Calculated properties

| Crystal | Space group | Method | Cell volume V (hexagonal axes, Z = 3) [Å³] |
|---|---|---|---|
| rhombohedral Sr2Mg3Ga | R-3m, #166 | r2SCAN meta-GGA | 514.6 |